HfTi5C6 [C2/m] was studied in r2SCAN, where its colour CIELAB (L*) equals 73, its colour CIELAB (a*) equals 1, its colour CIELAB (b*) equals 1 and its colour CIELAB (C*) equals 1.
Ca2CoIrN2 [Pmmm] was studied in r2SCAN, where its density equals 6.32 g/cm³.
Within r2SCAN, NiRhCu14 [Amm2] is found to have a resistivity times mean free path along worst axis of 12.3 ×10⁻¹⁶ Ω m².
Within vdW-DF2, the (11-20) face of HfZr2SiC4 [P3m1] (6.9 Å film) (remark: doubtful: it includes the strain energy of another functional's geometry) is found to have a surface energy of 1.35 J/m2.
Within r2SCAN, Y2Mn2Co15 [R-3m] is found to have a nearest neighbours (Co–Co) of 2.38 Å, a nearest neighbours (Mn–Co) of 2.52 Å and a nearest neighbours (Y–Co) of 2.89 Å.
Within LDA, MoTiSe3Te [Cm] is found to have a calculated band gap of 0.00 eV.
Y5ZrSb6 [C2/m] was studied in r2SCAN+rVV10, where its states at the Fermi level equals 0.22 per eV per atom.
Within r2SCAN+rVV10, Ge-Se-S glass (34 at.% Se and 28 at.% S, balance Ge) (remark: a learned potential made the glass) is found to have an electronic dielectric constant of 6.44 and a static dielectric constant of 10.2.
Within r2SCAN+rVV10, CuSi2BS6 [I-42d] is found to have a bulk modulus of 64 GPa.
Within r2SCAN with spin–orbit coupling, BaCaCdCl6 [P-31c] is found to have a r2SCAN gap with the coupling of 5.16 eV.
Within r2SCAN, non-crystalline Ni-B-Ta (35 at.% B and 15 at.% Ta, balance Ni) (remark: a learned potential made the glass) is found to have a harmonic heat capacity (100 K) of 0.167 J/(g K), a harmonic heat capacity (150 K) of 0.235 J/(g K), a harmonic heat capacity (200 K) of 0.282 J/(g K), a harmonic heat capacity (250 K) of 0.314 J/(g K), a harmonic heat capacity (300 K) of 0.337 J/(g K) and a harmonic heat capacity (400 K) of 0.365 J/(g K).
Within r2SCAN, HoCoSi [Pnma] is found to have a nearest neighbours (Co–Si) of 2.38 Å and a nearest neighbours (Ho–Co) of 2.81 Å.